First-principles data

According to r2SCAN with HSE06 band edges, interstitial Se in Mg5SeS4 (I4/mmm) has a transition level above valence band (+2/+1) of 0.42 eV, a transition level below conduction band (+2/+1) of 3.10 eV, a transition level above valence band (+1/0) of 0.99 eV and a transition level below conduction band (+1/0) of 2.52 eV. According to r2SCAN with HSE06 band edges, aluminum at the magnesium position in Ga₄MgO₇ (C2/c) has a transition level above valence band (+1/0) of 4.47 eV and a transition level below conduction band (+1/0) of 0.04 eV. According to r2SCAN+rVV10 with HSE06 band edges, iron at the zinc position in CsSe₃TbZn (Cmcm) (remark: 4f levels left out) has a transition level above valence band (+1/0) of 1.00 eV, a transition level below conduction band (+1/0) of 1.99 eV, a transition level above valence band (0/-1) of 1.94 eV and a transition level below conduction band (0/-1) of 1.05 eV. At the r2SCAN with HSE06 band edges level, F on O's site in Ca2LaNbO6 (R3) (site 9b at 0.07 0.67 0.28) (remark: further charges may be stable) shows a transition level above valence band (+1/0) of 4.27 eV. At the r2SCAN with HSE06 band edges level, the oxygen self-interstitial in sillimanite (Al₂O₅Si) (Pnma) shows a transition level above valence band (+2/+1) of 0.77 eV, a transition level below conduction band (+2/+1) of 6.31 eV, a transition level above valence band (+1/0) of 1.64 eV, a transition level below conduction band (+1/0) of 5.43 eV, a transition level above valence band (0/-1) of 2.88 eV and a transition level below conduction band (0/-1) of 4.19 eV. At the DD-RSH-CAM level, the tantalum self-interstitial in O₇TaY₃ (C222₁) shows a transition level above valence band (+5/+4) of 4.22 eV, a transition level below conduction band (+5/+4) of 2.29 eV, a transition level above valence band (+1/-1) of 4.76 eV and a transition level below conduction band (+1/-1) of 1.74 eV. At the HSE06 level, the cadmium self-interstitial in CdO₂Zn (Pna2₁) (remark: further charges may be stable) shows a transition level above valence band (+2/+1) of 1.53 eV, a transition level below conduction band (+2/+1) of 0.07 eV, a transition level above valence band (+1/0) of 1.58 eV and a transition level below conduction band (+1/0) of 0.02 eV. According to HSE06, the hydrogen interstitial in LiNbO3-type O₃SnZn has a transition level above valence band (+1/0) of 3.13 eV and a transition level below conduction band (+1/0) of 0.01 eV.